Calculated properties

## La2RuIr3As4 in P-4m2, tetragonal
DFT (r2SCAN) results
Ru quadrupolar coupling constant CQ (absolute value): 62.6 MHz
highest pure quadrupole resonance frequency of ruthenium: 18.8 MHz

## BaCu in Pnma, orthorhombic
DFT (r2SCAN) results
Cu quadrupolar coupling constant CQ (absolute value): 24.2 MHz
highest pure quadrupole resonance frequency of copper: 13.2 MHz

## BaCu4SnP2 in P4/mmm, tetragonal
DFT (r2SCAN) results
Cu quadrupolar coupling constant CQ (absolute value): 26.7 MHz
highest pure quadrupole resonance frequency of copper: 13.3 MHz
main component Vzz of the EFG tensor at Sn: -4.25 ×10²¹ V/m²
EFG asymmetry (Sn): 0.00
main component Vzz of the EFG tensor at P: 2.42 ×10²¹ V/m²
EFG asymmetry (P): 0.00

## LaAuGaAl2 in Imm2
DFT (r2SCAN) results
Ga quadrupolar coupling constant CQ (absolute value): 21.7 MHz
highest pure quadrupole resonance frequency of gallium: 12.1 MHz